{"compound": "W2ZrO8", "space_group": "C2/c, No. 15", "system": "wavelength: 193, thickness: 1200, diameter: 40, bias: 3, gap: HSE06, bands: semilocal", "method": "AMSET (on r2SCAN's bands)", "μn (photodiode) [cm²/(V s)]": 11.3, "hole drift mobility in the photodiode [cm²/(V s)]": 4.0}